## Cs2Na2Hf4Ge3O16 in Cmm2
r2SCANh results
total magnetic moment: 0.00 μB/formula unit

## ZrSnSe in P4/nmm
DFT (r2SCAN) results
total spin moment per formula unit: 0.00 μB

## AlGeTe3 in R-3
r2SCAN+D4 results
magnetic moment: 0.00 μB/formula unit

## CaZnAsI in P-3m1
rev-vdW-DF2 results
total magnetic moment: 0.00 μB per formula unit

## Li2GeO3 in C2/c
DFT (r2SCAN) results
total magnetic moment per formula unit: 0.00 μB

## TlAsS3 in P21/c
DFT (r2SCAN) results
magnetic moment: 0.00 μB per formula unit

## CoCrF4 in Cmmm
DFT-PBE results
remark: another spin order may be lower
total spin moment per formula unit: 1.00 μB

## Fe2SnBr8 in C2/m
r2SCAN+U+rVV10 results
net moment: 0.00 μB/formula unit

## LiCa2YSeS3 in Pnma
DFT (r2SCAN) results
net moment m per formula unit: 0.00 μB

## CaEu2Al6Ge6 in P-31m
DFT-PBEsol results
remark: another spin order may be lower
magnetic moment per formula unit: 13.72 μB

## MnFeSi4 in P4/mmm
hybrid DFT (HSE06) results
magnetic moment per formula unit: 1.09 μB

## FeCo2 in P4/mmm
DFT (r2SCAN) results
magnetic moment per formula unit: 6.6 μB

## LaMnPO in P4/nmm
r2SCAN+rVV10 results
total spin moment per formula unit: 0.00 μB

## Ba5BiIr4O18 in P1
DFT-PBEsol results
magnetic moment per formula unit: 0.00 μB

## Tl2V2HBr5 in C2/m
r2SCAN+U+rVV10 results
magnetic moment per formula unit: 0.00 μB

## HfCoPdAl in F-43m
DFT (r2SCAN) results
net magnetisation: 0.00 μB per formula unit

## AcTeF in P4/nmm
r2SCAN+rVV10 results
magnetic moment: 0.00 μB per formula unit

## Mn5Pt4Au in P4/mmm
DFT-PBEsol results
remark: not the ground state
magnetic moment: 20.93 μB/formula unit

## RbAu in Pm-3m
DFT (r2SCAN) results
total spin moment per formula unit: 0.00 μB

## CsLa3Ir3Si10 in Pmmn
DFT (r2SCAN) results
total spin moment: 0.00 μB per formula unit

## Ta2CSe2 in R-3m
optB86b-vdW results
total spin moment per formula unit: 0.00 μB

## Hf2TaTc in P4mm
r2SCAN+rVV10 results
net moment: 0.00 μB/formula unit

## UNi2Ge2 in I4/mmm
rVV10 results
magnetic moment: 0.00 μB per formula unit

## BiVO3 in P21/c
r2SCAN+U results
total magnetic moment: 0.00 μB/formula unit